Calculated properties

[PBEsol] LiPd₂Zn (Fm3̄m, #225): cell volume (16 atoms) = 210.4 Å³
[r2SCAN] Ag₂SnTeI₂ (R3m, #160): cell volume (hexagonal axes, 18 atoms) = 625.9 Å³